Calculated properties

Compound & Space group & Case & Functional & Remark & Result \\
\hline
La2MgTiO6 & P21/c & interstitial H, in the growth that favours it most & r2SCAN with HSE06 band edges & further charges may be stable & E$_f$(q = +1, E$_F$ = E$_{VBM}$) -1.52 eV; E$_f$(q = -1, E$_F$ = E$_{VBM}$) 6.58 eV \\
AuMgFrS$_2$ & Cmme, No. 67 & - & r2SCAN+rVV10 & - & effective electron mass in the b direction 0.37 m0; electron mass parallel to the c-axis 0.49 m0; electron effective mass along [100] 0.53 m0 \\
MnNa$_3$As$_2$ & Ibam, No. 72 & - & DFT-r2SCAN & - & stiffness matrix element C$_{11}$ 21.0 GPa; stiffness matrix element C$_{12}$ 24.8 GPa; stiffness matrix element C$_{13}$ 11.8 GPa; stiffness matrix element C$_{22}$ 46.7 GPa; stiffness matrix element C$_{23}$ 22.4 GPa; stiffness matrix element C$_{33}$ 48.5 GPa \\
Mo$_2$VO$_6$ & P4$_2$/mnm, No. 136 & - & r2SCAN+U & - & solar absorptivity of the opaque material 71 %; luminous transmittance of a 10 nm thick film 79 %; width of the hyperbolic frequency range 0.00 eV; average interband ε₂ between 800 and 2500 nm 12 \\
InZnCl$_5$ & C2/c, No. 15 & - & r2SCAN+rVV10 & - & Zn 3d PDOS per atom integrated over occupied states 10; DOS-weighted average of E − E$_{VBM}$ over occupied Zn 3d states -5.03 eV; In 5s PDOS per atom integrated over occupied states 0.8; DOS-weighted average of E − E$_{VBM}$ over occupied In 5s states -6.39 eV; In 5p PDOS per atom integrated over occupied states 1.4; Cl 3p PDOS per atom integrated over occupied states 5.5 \\
IrOsCsP$_2$ & I-4m2, No. 119 & - & DFT-r2SCAN & - & CIE L* 68; a* value 1; CIE 1976 b* coordinate -3; CIE 1976 a,b chroma 3 \\
Ce3Al2I2 & C2/m & (20-1) surface, ending in I over Ce & r2SCAN+rVV10 & - & mean in-plane tensile surface stress 0.9 N/m \\
VMgO$_3$ & Cmcm, No. 63 & - & HSE06, on the structure from r2SCAN+U & - & electronic dielectric constant 2.99 \\